GeSSe (P2_1/m, No. 11) by PBE+D3(BJ) → unit cell volume (6 atoms) 124.7 Å³
MnCuP (P4/nmm, No. 129) by r2SCAN → unit cell volume 87.48 Å³, number of formula units Z 2, volume per atom 14.58 Å³
AlTa3Te6 (Pnma, No. 62) by r2SCAN+rVV10 → unit cell volume 1063 Å³, number of formula units Z 4, volume per atom 26.58 Å³
Hf2TiN (Immm, No. 71) by r2SCAN → unit cell volume (8 atoms) 129.5 Å³, volume per atom 16.19 Å³
UFe2B2 (I4/mmm) by r2SCAN → unit cell volume 109.9 Å³, number of formula units Z 2, volume per atom 10.99 Å³
aluminum niobate (AlNbO4) (Cmmm, No. 65) by SevenNet-l3i5+D3(BJ) (machine-learned potential) → unit cell volume 125.9 Å³, number of formula units Z 2, volume per atom 10.50 Å³
NaBC (P6_3/mmc, No. 194) by HSE06 → unit cell volume 56.67 Å³, number of atoms in the cell 6
zincblende cadmium telluride (F-43m, No. 216) by PBEsol+D3(BJ) → unit cell volume 265.9 Å³, number of atoms in the cell 8
GST124 (GeSb2Te4) (R3m, No. 160) by LDA → unit cell volume (hexagonal axes, Z = 3) 625.6 Å³
Li2Cu5Zn5 (P3m1) by r2SCAN → unit cell volume (Z = 1) 149.4 Å³
ruthenium (Ru) (R-3m, No. 166) by HSE06 → unit cell volume (hexagonal axes, 9 atoms) 119.1 Å³
YRu3Si2 (P6/mmm, No. 191) by r2SCAN → unit cell volume 95.76 Å³, number of formula units Z 1, volume per atom 15.96 Å³
CsRbMgI4 (I4mm, No. 107) by HSE06 → unit cell volume 640.2 Å³, number of atoms in the cell 14, volume per atom 45.73 Å³
GeSi5 (P3m1, No. 156) by GFN1-xTB (tight binding) → unit cell volume (Z = 1) 133.9 Å³, volume per atom 22.32 Å³
Sr2ZrSnO6 (P4/mmm, No. 123) by LDA → unit cell volume 132.5 Å³, number of atoms in the cell 10
Zn2Mo3O8 (R3m, No. 160) by r2SCAN → unit cell volume (hexagonal axes, 39 atoms) 450.8 Å³